First-principles data

We ran r2SCAN meta-GGA on CdZnSSe in P3m1 and found that its cell volume is 191.5 Å³ and its number of atoms in the cell is 8. When monoclinic TiSeS in P21/m, No. 11 is calculated with r2SCAN+D4, the unit cell volume is 126.5 Å³, the number of atoms in the cell is 6 and the volume per atom is 21.09 Å³. We ran PET-OMat-S (machine-learned potential) on rhombohedral TlScS2 in R-3m, No. 166 and found that its volume of the unit cell (hexagonal axes, 12 atoms) is 283.2 Å³. When cubic AuNi4Lu in F-43m, No. 216 is calculated with mBEEF, the volume of the conventional unit cell (Z = 4) is 318.2 Å³. When Cd2Zn3S4Se in R3m is calculated with PET-OMat-S+D3(BJ) (machine-learned potential), the cell volume V (hexagonal axes) is 669.5 Å³ and the number of formula units Z is 3. We ran r2SCAN meta-GGA on Cu3Sn4 in C2/m and found that its unit cell volume (14 atoms) is 275.5 Å³ and its volume per atom is 19.68 Å³. When cubic InRh2Cd in Fm-3m, No. 225 is calculated with r2SCAN meta-GGA, the cell volume V is 260.5 Å³ and the number of formula units Z is 4. When monoclinic Li2GeS3 in Cc, No. 9 is calculated with DFT-LDA, the volume of the unit cell (24 atoms) is 459.4 Å³. We ran PET-OMat-S (machine-learned potential) on rhombohedral WB2 in R-3m, No. 166 and found that its unit-cell volume (hexagonal axes, Z = 6) is 166.2 Å³. We ran r2SCAN meta-GGA on tetragonal HfMg5 in P4/mmm, No. 123 and found that its cell volume V (Z = 1) is 132.2 Å³ and its volume per atom is 22.03 Å³. We ran AM05 on rhombohedral InHgPdBa in R3m, No. 160 and found that its unit cell volume (hexagonal axes) is 337.3 Å³ and its number of formula units Z is 3. We ran HSE06 hybrid DFT on orthorhombic SnZn2Zr2 in Cmmm, No. 65 and found that its volume of the unit cell is 189.2 Å³ and its number of formula units Z is 2. When monoclinic ordered In0.8Al0.1Ga0.1P0.6Sb0.4 in C2, No. 5 is calculated with PET-OMAD-S (machine-learned potential), the cell volume (40 atoms) is 1106 Å³. We ran PBE+U on orthorhombic NbCoBa3O7 in Aea2, No. 41 and found that its unit-cell volume (Z = 4) is 746.4 Å³. We ran DFT (PBEsol) on rhombohedral InB3N2As2 in R3m, No. 160 and found that its volume of the conventional unit cell (hexagonal axes) is 294.0 Å³, its number of atoms in the cell is 24 and its volume per atom is 12.25 Å³. We ran MACE-MPA-0 (machine-learned potential) on rhombohedral AcOH in R-3m, No. 166 and found that its unit cell volume (hexagonal axes) is 328.4 Å³ and its number of atoms in the cell is 18. We ran r2SCAN meta-GGA on orthorhombic DyCeS3 in Pnma, No. 62 and found that its unit cell volume (Z = 4) is 457.8 Å³. We ran r2SCAN meta-GGA on orthorhombic K2O2 in Cmce, No. 64 and found that its conventional cell volume is 300.3 Å³ and its number of atoms in the cell is 16. We ran r2SCAN meta-GGA on rhombohedral Pt4ThK in R32, No. 155 and found that its cell volume V (hexagonal axes) is 1283 Å³ and its number of formula units Z is 9. When orthorhombic Sc3B4 in Immm, No. 71 is calculated with DFT (PBEsol), the unit-cell volume (Z = 2) is 163.3 Å³. We ran r2SCAN meta-GGA on tetragonal Pt2MgO4 in I41, No. 80 and found that its unit cell volume (Z = 4) is 318.4 Å³ and its volume per atom is 11.37 Å³. When cubic LiAgS in F-43m, No. 216 is calculated with DFT (PBE), the unit cell volume is 217.7 Å³, the number of formula units Z is 4 and the volume per atom is 18.15 Å³. When MgMn3STe3 in C2 is calculated with DFT (PBEsol), the volume of the conventional unit cell (Z = 2) is 427.4 Å³ and the volume per atom is 26.71 Å³. We ran DFT (PBE) on monoclinic Al5NP3As in Cm, No. 8 and found that its volume of the conventional unit cell is 376.0 Å³ and its number of atoms in the cell is 20.